Simulation summary

PET-MAD-S 1.6 (machine-learned potential) gives Cs2Li2HfSe4 (space group C222, No. 21) a volume per atom of 32 Å³ per atom.
DFT (r2SCAN) gives YInGe2 (space group P4/mmm, No. 123) a volume per atom of 21 Å³ per atom.